Simulation summary

r2SCAN gives PdTi2S4 (Fd-3m) a negative of the ratio of the real to the imaginary part of the permittivity at 633 nm of 0.13, an opaque-surface solar absorptance α_sol of 53 %, a daylight transmittance of a 10 nm film of 38 % and a mean ε2 over 800–2500 nm (interband only, no Drude term) of 22. r2SCAN predicts that La₄ZnGaN (Cmcm) has a negative of the ratio of the real to the imaginary part of the permittivity at 633 nm of 0.00, an opaque-surface solar absorptance α_sol of 45 %, a daylight transmittance of a 10 nm film of 26 %, a spectral width of the hyperbolic regime of 0.00 eV and a mean ε2 over 800–2500 nm (interband only, no Drude term) of 31.